DFT results

1. CsGeF₃ in R3c: HSE theoretical band gap 5.5 eV
2. MgCdZn₂ in I4/mmm, lattice fixed to that of MgAuZn₂: GGA-PBEsol lowest optical phonon at the zone centre (negative if imaginary) 132.6 cm⁻¹
3. GaAl₃O₆ in R3̄, Hᵢ: HSE transition level above valence band (+1/-1) 5.06 eV, transition level below conduction band (+1/-1) 1.82 eV
4. Pu(HF₂)F₂ in Cmcm: r2SCAN+U sizes of spin moments (with spin-orbit coupling, Pu) 4.25 μB
5. MgZnIn₄O₈ in R3m: r²SCAN density 6.369 g/cm³, mean distance to the nearest neighbour 2.077 Å, lattice constant a 6.344 Å, lattice constant c 15.19 Å, mean distance from the In site to its first shell of neighbours 2.154 Å
6. Ba₂Mg₃GaGe₄ in P4̄m2: r²SCAN volume 24 Å³/atom
7. RbAg₂Br₃ in Cmcm: r2SCAN+rVV10 energy above hull 40 meV/atom, cohesive energy 2.85 eV/atom, density 4.75 g/cm³
8. Cs₂ZrSe₃ in Cmcm: r2SCAN and r2SCAN+rVV10 static dielectric constant 10
9. Sr₂PbO₄ in Pbam, conduction electrons: HSE06 with spin–orbit coupling Seebeck coefficient at 300 K (doping 1e+18 per cm³) -376 μV/K, Seebeck coefficient at 300 K (doping 1e+19 per cm³) -189 μV/K, Seebeck coefficient at 300 K (doping 1e+20 per cm³) -57 μV/K
10. Ba₂Pd₃AuBi₄ in P4̄m2: r2SCAN+rVV10 formation energy -0.7 eV/atom
11. La₂IrSi₂ in C2/m: r²SCAN elastic constant (C11) 119 GPa, elastic constant (C12) 65.6 GPa, elastic constant (C13) 60.4 GPa, elastic constant (C22) 133 GPa, elastic constant (C23) 72.1 GPa, elastic constant (C33) 132 GPa
12. HfFeC in P-62m: r²SCAN unscreened plasma energy of free electrons 2.61 eV, lowest plasmon 21.74 eV, sunlight absorbed by an opaque piece 51 %, daylight through a 10 nm film 27 %, mean interband ε2 from 800 to 2500 nm 25
13. Ti2Ni-type Hf₂Pt: r²SCAN theoretical least direct gap 0.27 eV, theoretical band gap with spin-orbit coupling 0.12 eV
14. Zr₂WS₂Se₄ in P3m1: rVV10 elastic constant C33 49.51 GPa, elastic constant C44 14.14 GPa, Poisson's ratio (Hill average) 0.231
15. Hf₂S in P3̄m1: r²SCAN phonon energy below which half of the resistivity at 77 K lies 14 meV
16. KNaTiF₆ in P312, (101̄0) plane strained biaxially by +3%: GW (G0W0 from r2SCAN) theoretical smallest direct gap 9.931 eV
17. YMg₂Zn₉ in R3̄m: r²SCAN bulk modulus 83 GPa
18. Y₃NiLiCuAl₃ in P6̄2c: GGA-PBEsol volume 19 Å³/atom
19. Na5Sr3 in P4/mmm: r²SCAN resistivity times mean free path along worst axis 20.2 ×10⁻¹⁶ Ω m²
20. Bi₂O₃ in P4₂: DD-RSH-CAM with spin-orbit coupling theoretical band gap 4.5 eV; vs measured: Bi2O3 (β): band gap 2.75 eV (powder, particles about 150 nm)
21. C₁₆H₁₄N₂OS₂ in C2: r2SCAN+rVV10 shifted to the HSE06 gap refractive index at 589 nm (along b) 1.88, refractive index at 589 nm (at 7° from a) 1.92, refractive index at 589 nm (nearly perpendicular to the ab plane) 2.55
22. Cr₂Co₅Ni₄ in C2/m: r²SCAN electrons per atom (filled shells, Cr 3d) 5.1, band centre from the Fermi level (filled shells, Cr 3d) -2.29 eV, electrons per atom (filled shells, Co 3d) 7.7, band centre from the Fermi level (filled shells, Co 3d) -2.89 eV, electrons per atom (filled shells, Ni 3d) 8.8, band centre from the Fermi level (filled shells, Ni 3d) -2.33 eV
23. Hf₂ZrGe in Cmcm: r²SCAN states at the Fermi level per eV per atom of its element (Hf 5d) 0.79, states at the Fermi level per eV per atom of its element (Zr 4d) 0.79, states at the Fermi level per eV per atom of its element (Ge 4s) 0.019, states at the Fermi level per eV per atom of its element (Ge 4p) 0.13
24. Sr₄RhTaO₈ in Cmmm, Li_Sr, 4j site at (0, 0.15, 0.5), most favorable growth conditions for the defect: r2SCAN with HSE06 band edges (remark: further charges may be stable) formation energy with Fermi level in mid gap 0.27 eV
25. YAu₃ in Cmcm, (1 3 0) slab: r²SCAN surface energy 1.0 J/m2
26. Ba₂CaCuMn₂F₁₄ in C2/c: r2SCAN+U electrons per atom (filled shells, F 2p) 5.7, band centre from the valence band top (filled shells, F 2p) -3.59 eV
27. 6H-perovskite NaBa₃Ru₂O₉: r²SCAN width of hyperbolic range 0.17 eV, mean interband ε2 from 800 to 2500 nm 2.4
28. BaCuCrTe₃ in P2₁/m, T/K = 600: r2SCAN+rVV10 cubic forces at classical thermal displacements percent of harmonic 29, four phonon percent of heat carrying phonons scattering 14, tunnelling percent of conductivity 17
29. K₂Pa₂O₅F₂ in I4/mmm: r²SCAN energy above hull 54 meV/atom, cohesive energy 6.25 eV/atom, density 5.30 g/cm³, formation energy with spin-orbit coupling -3.507 eV/atom
30. Ca₂H₃Cl in P3̄m1: r2SCAN+D3(BJ) static dielectric constant 12
31. TiNiGa in P6̄2m, under biaxial strain of +1% in the (101̄0) plane, other dimensions fixed: GGA-PBEsol lowest optical phonon at the zone centre (negative if imaginary) 126.9 cm⁻¹
32. HfSe₂ in Pbca: optB88-vdW theoretical band gap 0.9 eV; vs measured: HfSe2 (P-3m1): band gap 1.1 eV